Task: estimate the r2SCAN+rVV10 result for tellurium (space group R3̄m, No. 166).
Answer: electron density-of-states effective mass 0.36 m0, 300 K effective density of conduction-band states NC 5.3e+18 per cm³, energy difference between the first and second conduction bands 0.48 eV, hole mass 0.43 m0, hole density-of-states effective mass 1.7 m0 and effective valence band density of states (300 K) 5.6e+19 per cm³
In experiments on Te (P3121), the hole mass is 0.19 m_e.